Calculated properties

crystal, symmetry, functional, result
KTbGeS4, P2_1, r2SCAN+rVV10, cell volume 348.2 Å³; number of formula units Z 2
ZrTiNi4Si4, Cmmm, SCAN, volume of the conventional unit cell (20 atoms) 260.6 Å³
BaMg2Sb2, P-3m1, PBEsol, conventional cell volume 158.2 Å³; number of atoms in the cell 5
PbGe5, Imm2, HSE06, unit-cell volume 306.8 Å³; number of formula units Z 2; volume per atom 25.56 Å³
Ag8AuF6, P-3, r2SCAN, unit-cell volume (Z = 1) 232.5 Å³
TeO2, Ima2, SG4, volume of the unit cell 393.9 Å³; number of atoms in the cell 24
Nb2W3, Fmmm, MACE-MPA-0 (machine-learned potential), cell volume V 336.8 Å³; number of atoms in the cell 20
Ru2Ge, P-62m, PET-OMAD-S (machine-learned potential), volume of the conventional unit cell (9 atoms) 126.2 Å³; volume per atom 14.02 Å³
TaNbO5, Cc, r2SCAN+rVV10, volume of the conventional unit cell (28 atoms) 331.8 Å³; volume per atom 11.85 Å³
Al8CoPtNi2, C2/m, HSE06, unit-cell volume (24 atoms) 326.2 Å³
LiYCr3O8, P3m1, PBE+U, unit cell volume 146.8 Å³; number of atoms in the cell 13; volume per atom 11.29 Å³
vacancy-ordered double perovskite Cs2SnBr6, -, PET-OMat-S (machine-learned potential), unit cell volume 1434 Å³; number of formula units Z 4